Calculated properties

formula & space group & system & functional & result & experiment \\
\hline
AuInSe2 & I-42m & - & r2SCAN+rVV10 & electric field gradient (EFG) V$_{zz}$ at indium nuclei -0.90 ×10²¹ V/m²; indium electric field gradient (EFG) asymmetry parameter 0.00; abs(C$_{Q}$) for In 16.9 MHz; highest In NQR frequency 2.81 MHz; electric field gradient (EFG) V$_{zz}$ at selenium nuclei 6.81 ×10²¹ V/m²; selenium electric field gradient (EFG) asymmetry parameter 0.67 & - \\
SrMg8Pd4 & I4/mmm & - & r2SCAN & unscreened Drude plasma energy 5.16 eV; minimum Drude plasma frequency over polarization directions 4.04 eV; lowest bulk plasmon energy 8.72 eV; −ε$_{1}$/ε$_{2}$ at 633 nm 1.3; solar absorptivity of the opaque material 24 %; luminous transmittance T$_{lum}$ for a 10 nm thin film 40 % & - \\
orthorhombic Cu$_{5}$Pd$_{3}$ & Cmmm & - & r2SCAN & reflectance at 450 nm 55 %; reflectance at 550 nm 61 %; reflectance at 633 nm 64 %; reflectance at 650 nm 65 % & - \\
tetragonal Pt$_{5}$IrLa$_{8}$ & I$\bar{4}$ & neutral Ir-on-Pt antisite (Ir$_{\mathrm{Pt}}$) (site 2 of 2), supercell of 28 atoms & HSE06 & electronic DOS in a window of about ±0.4 eV centered on the Fermi energy 0.662 states/eV per atom & - \\
monoclinic Ti$_{3}$Zr$_{2}$Hf$_{2}$ & C2/m & - & r2SCAN & DOS at the Fermi level 1.10 per eV per atom & - \\
trigonal WBTe$_{3}$ & P$\bar{3}$m1 & - & r2SCAN+D4 & modulus of rigidity (G) 29 GPa; Young's modulus 70 GPa & - \\
orthorhombic ZnPtNb$_{2}$ & Pmmm & - & r2SCAN & real permittivity ε′ at 633 nm -0.79; imaginary dielectric function ε$_{2}$(633 nm) 23 & - \\
orthorhombic TaTiO$_{4}$ & Cmmm & - & r2SCAN+U & abs(m$_{spin}$) on Ti (SOC) 0.69 μB & - \\
tetragonal VRhO$_{4}$ & I4$_{1}$md & - & r2SCAN+rVV10 & cell volume per atom 10.0 Å³/atom & - \\
chalcopyrite InCuS$_{2}$ & - & based on the r2SCAN crystal structure & LC-ωPBE & calculated band gap 5.90 eV & band gap 1.5 eV (chalcopyrite) \\
LaSeS & Cm & - & PBEsol & aggregate shear-wave velocity V$_{S}$ 2.038 km/s; Debye temperature derived from elastic moduli 226.7 K & - \\
Nb4Fe2N & Fd-3m & - & r2SCAN & volumetric mass density 8.28 g cm⁻³; energy relative to the most stable decomposition products -4 meV per atom; atomisation energy per atom 6.15 eV/atom; N(E$_{F}$) 0.64 per eV per atom & - \\